First-principles data

CeNiMg3Al (Cmcm) / GGA-PBEsol (remark: another spin order may be lower) / total magnetic moment 0.73 μB per formula unit
La2Zn17 (R-3m) / r²SCAN / magnetic moment per formula unit 0.00 μB
perovskite iron(II) titanate / r²SCAN+U / net moment m per formula unit 0.00 Bohr magnetons
Na2W2O7 (sodium ditungstate) (Cmce) / r²SCAN / net moment m per formula unit 0.00 Bohr magnetons
PtB2 (R-3m) / r²SCAN / magnetic moment 0.00 μB/formula unit
IrVO4 (Cmmm) / r²SCAN (remark: the magnetic order is undecided) / magnetic moment per formula unit 0.69 μB
Ba2CrRuO6 (Fm-3m) / r²SCAN+U / net magnetic moment 0.00 μB per formula unit
CsGaO2 (Fmm2) / r²SCAN+U / magnetic moment 0.00 μB/formula unit
Pt2Ni (P-3m1) / HSE (remark: other calculations of this phase find no net moment) / net magnetic moment 2.05 μB per formula unit
V3W5Cu2 (Pbcm) / r²SCAN (remark: the magnetic order is undecided) / magnetic moment 0.00 μB per formula unit
LiMn2Cr3O8 (R3m) / r²SCAN+U / magnetic moment per formula unit 7.0 μB
ZnTc2O6 (P42/mnm) / r²SCAN / total magnetic moment 0.00 μB per formula unit
KCu3S2 (C2/m) / r²SCAN / magnetic moment 0.00 μB/formula unit
K4Fe3F12 (R-3m) / r²SCAN+U (remark: the magnetic order is undecided) / net magnetic moment 6.00 μB/formula unit
CaBe(CO3)2 (C2/c) / r²SCAN / total spin moment per formula unit 0.00 μB
K4LiTi5F20 (Cmmm) / r²SCAN+U (remark: the magnetic order is undecided) / total magnetic moment 1.00 μB per formula unit
MgIn2GeN4 (Pmn21) / r²SCAN+rVV10 / magnetic moment per formula unit 0.00 μB
BaHf5Sn3 (Pmmn) / r²SCAN / magnetic moment 0.00 μB per formula unit
Ru2GaAl (Fm-3m) / r²SCAN / magnetic moment 0.00 μB/formula unit
Sr3AgSn2 (Pnma) / r²SCAN / net magnetic moment 0.00 μB per formula unit
Ga2Te3 (gallium(III) telluride) (P42/n) / r²SCAN+rVV10 / magnetic moment per formula unit 0.00 μB
Pd4Ni3 (R-3m) / GGA-PBEsol (remark: other calculations of this phase find no net moment) / magnetic moment 3.51 μB per formula unit
NbO2 (niobium dioxide) (I41/amd) / r²SCAN / magnetic moment 0.00 μB/formula unit
FePd12Sb3 (P4/mmm) / r²SCAN / total spin moment 4.06 μB/formula unit